RbAgCu₂Cl₄ in No. 23 / HSEsol, of the electrons alone, at long wavelengths / birefringence δ 0.089 / refraction index 1.741
Mg₃ZnSi₃As₆Te in No. 146 / r2SCANh, of the electrons alone, at long wavelengths / birefringence δ 0.011 / refraction index 2.913